Computed values

With r2SCAN+U+rVV10, we obtain for CsCaFe2Cl8 (C2/m) a net magnetic moment per formula unit of 9.0 μB.
Calculations on TlScAl4CSe6 (F-43m) with r2SCAN+rVV10 yield a magnetic moment of 0.00 μB per formula unit.
Calculations on MnAuP (P-62m, no. 189) with rev-vdW-DF2 (remark: another spin order may be lower) yield a magnetic moment of 3.88 μB/formula unit.
With r2SCAN+rVV10, we obtain for Ba4Bi3 (I-43d, no. 220) a total magnetic moment of 0.00 μB/formula unit.
With r2SCANh, we obtain for Be7B26 (P1, no. 1) a net moment of 0.00 μB/formula unit.
With r²SCAN, we obtain for RbTlAl2O4 (R3, no. 146) a net magnetic moment of 0.00 μB/formula unit.
Calculations on Sr3ZnO (Pm-3m, no. 221) with r²SCAN yield a magnetic moment per formula unit of 0.00 μB.
With r²SCAN, we obtain for TaRuPt2 (I4/mmm, no. 139) a net magnetic moment of 1.14 μB/formula unit.
With r2SCAN+U, we obtain for Li3CuMnO5 (C2/m, no. 12) a total spin moment of 0.00 μB/formula unit.
With r²SCAN, we obtain for Al13TiO7N9 (Pm, no. 6) a net moment of 0.00 μB/formula unit.
With LAK, we obtain for CrRuFe2P4 (Pm) (remark: another spin order may be lower) a magnetic moment per formula unit of 2.29 μB.
Calculations on In17ZrSe27 (P1) with r2SCAN+rVV10 yield a magnetic moment of 0.00 μB per formula unit.
Calculations on ScPt2Be (Pnma) with GGA-PBE yield a net moment of 0.00 μB/formula unit.
Calculations on Hg2Mo3I8 (P-1, no. 2) with r2SCAN+rVV10 yield a total magnetic moment of 0.00 μB/formula unit.
With vdW-DF-cx, we obtain for LuVHg (Fmm2, no. 42) a total spin moment of 0.00 μB per formula unit.
With HSE06, we obtain for MnPdNiGa (I-4m2, no. 119) (remark: another spin order may be lower) a magnetic moment per formula unit of 4.82 μB.